Computed values

At the r2SCAN+rVV10 level, Ca2Ba3Sb3 (space group #193) shows a number of electrons outside the atoms per formula unit of 0.29.
According to r2SCAN, Ba2Sr5Ca3 (space group C2/m) has a number of electrons outside the atoms per formula unit of 0.41.